HSE06 hybrid DFT run on monoclinic magnesium mercury cadmium telluride (MgHgCd2Te4) (Cm, monoclinic) finished: Cd–neighbour distance averaged over the 4 closest atoms = 2.840 Å